DFT results

Task: estimate the r²SCAN result for Au2PdPt (R3m).
Answer: field gradient Vzz (Pd) -3.06 ×10²¹ V/m², field gradient's asymmetry (Pd) 0.00, quadrupole coupling size (Pd) 48.8 MHz and highest NQR line (Pd) 14.6 MHz

Q: What does r²SCAN give for CuSn4Sr (P2_1/m)?
A: The field gradient Vzz (Sr) is 2.43 ×10²¹ V/m², the field gradient's asymmetry (Sr) is 0.16, the quadrupole coupling size (Sr) is 17.9 MHz, the highest NQR line (Sr) is 2.98 MHz, the field gradient Vzz (Cu) is 0.47 ×10²¹ V/m² and the field gradient's asymmetry (Cu) is 0.87.

Q: What does r²SCAN give for Ho5Co2Bi (I4/mcm)?
A: The field gradient Vzz (Co) is 2.26 ×10²¹ V/m², the field gradient's asymmetry (Co) is 0.54, the quadrupole coupling size (Co) is 23.0 MHz, the highest NQR line (Co) is 4.77 MHz, the field gradient Vzz (Bi) is -1.70 ×10²¹ V/m² and the field gradient's asymmetry (Bi) is 0.24.

Task: estimate the r²SCAN result for V6Rh5Pd (Pm).
Answer: field gradient Vzz (Pd) -0.93 ×10²¹ V/m², field gradient's asymmetry (Pd) 0.73, quadrupole coupling size (Pd) 14.9 MHz and highest NQR line (Pd) 4.12 MHz

Q: What does r²SCAN give for ScMo2O7F (P2/c)?
A: The field gradient Vzz (Sc) is -1.06 ×10²¹ V/m², the field gradient's asymmetry (Sc) is 0.85, the quadrupole coupling size (Sc) is 5.65 MHz, the highest NQR line (Sc) is 1.12 MHz, the field gradient Vzz (Mo) is -10.3 ×10²¹ V/m² and the field gradient's asymmetry (Mo) is 0.75.

Q: What does r²SCAN give for FeRh2V (I4/mmm)?
A: The field gradient Vzz (Rh) is 5.51 ×10²¹ V/m² and the field gradient's asymmetry (Rh) is 0.00.

Q: What does r2SCAN+rVV10 give for C32H32N2O4Zn (C2)?
A: The field gradient Vzz (N) is -4.54 ×10²¹ V/m², the field gradient's asymmetry (N) is 0.60, the quadrupole coupling size (N) is 2.24 MHz, the highest NQR line (N) is 2.02 MHz, the field gradient Vzz (Zn) is -5.71 ×10²¹ V/m² and the field gradient's asymmetry (Zn) is 0.86.

Task: estimate the r²SCAN result for Ti2Fe2Ir2ZnAl (P-4m2).
Answer: field gradient Vzz (Fe) -6.19 ×10²¹ V/m², field gradient's asymmetry (Fe) 0.12, field gradient Vzz (Zn) 0.65 ×10²¹ V/m², field gradient's asymmetry (Zn) 0.51, quadrupole coupling size (Zn) 1.93 MHz and highest NQR line (Zn) 0.553 MHz

Q: What does r²SCAN give for Al2La3Zn (P-3m1)?
A: The field gradient Vzz (Zn) is 0.39 ×10²¹ V/m², the field gradient's asymmetry (Zn) is 0.00, the quadrupole coupling size (Zn) is 1.15 MHz and the highest NQR line (Zn) is 0.344 MHz.

Task: estimate the r²SCAN result for AgBO2 (C2/m).
Answer: field gradient Vzz (Ag) -14.1 ×10²¹ V/m², field gradient's asymmetry (Ag) 0.91, field gradient Vzz (B) 0.085 ×10²¹ V/m², field gradient's asymmetry (B) 0.36, quadrupole coupling size (B) 0.083 MHz and highest NQR line (B) 0.043 MHz

Task: estimate the r2SCAN+U result for Li2Mn(SO4)2 (P21/c).
Answer: field gradient Vzz (Li) -0.068 ×10²¹ V/m², field gradient's asymmetry (Li) 0.04, quadrupole coupling size (Li) 0.066 MHz, highest NQR line (Li) 0.033 MHz, field gradient Vzz (Mn) -2.36 ×10²¹ V/m² and field gradient's asymmetry (Mn) 0.53

Q: What does r2SCAN+U give for BaCoF6Sr (P-31c)?
A: The field gradient Vzz (F) is 4.65 ×10²¹ V/m² and the field gradient's asymmetry (F) is 0.21.

Task: estimate the r²SCAN result for AgAu2Mg (I4/mmm).
Answer: field gradient Vzz (Mg) -0.15 ×10²¹ V/m², field gradient's asymmetry (Mg) 0.00, quadrupole coupling size (Mg) 0.723 MHz, highest NQR line (Mg) 0.217 MHz, field gradient Vzz (Ag) -4.31 ×10²¹ V/m² and field gradient's asymmetry (Ag) 0.00

Task: estimate the r²SCAN result for Sr2AgSbO6 (P21/c).
Answer: field gradient Vzz (Sb) -16.8 ×10²¹ V/m², field gradient's asymmetry (Sb) 0.10, quadrupole coupling size (Sb) 221 MHz and highest NQR line (Sb) 66.1 MHz

Task: estimate the r²SCAN result for GeRhZr (Pnma).
Answer: field gradient Vzz (Zr) -3.93 ×10²¹ V/m², field gradient's asymmetry (Zr) 0.02, quadrupole coupling size (Zr) 16.7 MHz, highest NQR line (Zr) 5.02 MHz, field gradient Vzz (Rh) -3.24 ×10²¹ V/m² and field gradient's asymmetry (Rh) 0.77

Task: estimate the r2SCAN+rVV10 result for ClCoS (C2/m).
Answer: field gradient Vzz (Co) 1.14 ×10²¹ V/m², field gradient's asymmetry (Co) 0.98, quadrupole coupling size (Co) 11.5 MHz, highest NQR line (Co) 2.21 MHz, field gradient Vzz (S) -5.47 ×10²¹ V/m² and field gradient's asymmetry (S) 0.60

Q: What does r²SCAN give for ordered Hf0.25Ti0.75Zn2 (P3m1)?
A: The field gradient Vzz (Hf) is -1.11 ×10²¹ V/m², the field gradient's asymmetry (Hf) is 0.00, the quadrupole coupling size (Hf) is 90.1 MHz and the highest NQR line (Hf) is 19.3 MHz.

Task: estimate the r2SCAN+U+rVV10 result for CsFeI3 (C2/c).
Answer: field gradient Vzz (Cs) 2.54 ×10²¹ V/m², field gradient's asymmetry (Cs) 0.23, quadrupole coupling size (Cs) 0.211 MHz, highest NQR line (Cs) 0.045 MHz, field gradient Vzz (Fe) 18.3 ×10²¹ V/m² and field gradient's asymmetry (Fe) 0.13

Task: estimate the r2SCAN+rVV10 result for AlMnTe4 (P2/m).
Answer: field gradient Vzz (Mn) -0.22 ×10²¹ V/m², field gradient's asymmetry (Mn) 0.90, quadrupole coupling size (Mn) 1.73 MHz, highest NQR line (Mn) 0.466 MHz, field gradient Vzz (Al) 0.17 ×10²¹ V/m² and field gradient's asymmetry (Al) 0.18

Q: What does r²SCAN give for Ca6AgIn2 (P42/mnm)?
A: The field gradient Vzz (Ag) is -2.60 ×10²¹ V/m², the field gradient's asymmetry (Ag) is 0.14, the field gradient Vzz (In) is -6.39 ×10²¹ V/m², the field gradient's asymmetry (In) is 0.49, the quadrupole coupling size (In) is 119 MHz and the highest NQR line (In) is 19.5 MHz.

Task: estimate the r²SCAN result for BiF5Zn (P2_1/c).
Answer: field gradient Vzz (Bi) -20.5 ×10²¹ V/m², field gradient's asymmetry (Bi) 0.60, quadrupole coupling size (Bi) 209 MHz, highest NQR line (Bi) 33.8 MHz, field gradient Vzz (Zn) 4.46 ×10²¹ V/m² and field gradient's asymmetry (Zn) 0.50

Q: What does r²SCAN give for Sr2Ag2Au4Al (I4/mmm)?
A: The field gradient Vzz (Al) is 0.72 ×10²¹ V/m², the field gradient's asymmetry (Al) is 0.00, the quadrupole coupling size (Al) is 2.54 MHz and the highest NQR line (Al) is 0.761 MHz.

Q: What does r2SCAN+rVV10 give for Br2HPu (P6_3/mmc)?
A: The field gradient Vzz (H) is -0.48 ×10²¹ V/m², the field gradient's asymmetry (H) is 0.10, the quadrupole coupling size (H) is 0.033 MHz, the highest NQR line (H) is 0.026 MHz, the field gradient Vzz (Br) is 4.42 ×10²¹ V/m² and the field gradient's asymmetry (Br) is 0.14.

Task: estimate the r²SCAN result for NiPd5Se8 (F-43m).
Answer: field gradient Vzz (Ni) 0.00 ×10²¹ V/m²

Q: What does r²SCAN give for Al3Ni2Y (P6/mmm)?
A: The field gradient Vzz (Y) is 5.48 ×10²¹ V/m², the field gradient's asymmetry (Y) is 0.00, the field gradient Vzz (Ni) is 0.63 ×10²¹ V/m², the field gradient's asymmetry (Ni) is 0.00, the quadrupole coupling size (Ni) is 2.46 MHz and the highest NQR line (Ni) is 1.23 MHz.

Q: What does r²SCAN give for F5LiTh (I4_1/a)?
A: The field gradient Vzz (Li) is -0.088 ×10²¹ V/m², the field gradient's asymmetry (Li) is 0.42, the quadrupole coupling size (Li) is 0.086 MHz, the highest NQR line (Li) is 0.044 MHz, the field gradient Vzz (Th) is -21.3 ×10²¹ V/m² and the field gradient's asymmetry (Th) is 0.84.

Q: What does r²SCAN give for Cu4InLa (F-43m)?
A: The field gradient Vzz (La) is 0.00 ×10²¹ V/m², the field gradient Vzz (Cu) is -4.84 ×10²¹ V/m², the field gradient's asymmetry (Cu) is 0.00, the quadrupole coupling size (Cu) is 25.8 MHz, the highest NQR line (Cu) is 12.9 MHz and the field gradient Vzz (In) is 0.00 ×10²¹ V/m².

Task: estimate the r2SCAN+U+rVV10 result for CaCl6InV (P312).
Answer: field gradient Vzz (Ca) 1.27 ×10²¹ V/m², field gradient's asymmetry (Ca) 0.00, quadrupole coupling size (Ca) 1.26 MHz, highest NQR line (Ca) 0.269 MHz, field gradient Vzz (In) -1.54 ×10²¹ V/m² and field gradient's asymmetry (In) 0.00

Task: estimate the r²SCAN result for NaSbP2S6 (P21/c).
Answer: field gradient Vzz (Na) 0.119 ×10²¹ V/m², field gradient's asymmetry (Na) 0.57, quadrupole coupling size (Na) 0.300 MHz, highest NQR line (Na) 0.158 MHz, field gradient Vzz (Sb) -11.3 ×10²¹ V/m² and field gradient's asymmetry (Sb) 0.08

Q: What does r2SCAN+rVV10 give for CeRbSe2 (R-3m)?
A: The field gradient Vzz (Rb) is -4.07 ×10²¹ V/m², the field gradient's asymmetry (Rb) is 0.00, the quadrupole coupling size (Rb) is 13.2 MHz, the highest NQR line (Rb) is 6.58 MHz, the field gradient Vzz (Se) is 0.47 ×10²¹ V/m² and the field gradient's asymmetry (Se) is 0.04.

Q: What does r2SCAN+rVV10 give for KHgSbBr6 (P312)?
A: The field gradient Vzz (K) is -0.177 ×10²¹ V/m², the field gradient's asymmetry (K) is 0.00, the quadrupole coupling size (K) is 0.258 MHz, the highest NQR line (K) is 0.129 MHz and the field gradient's asymmetry (Sb) is 0.00.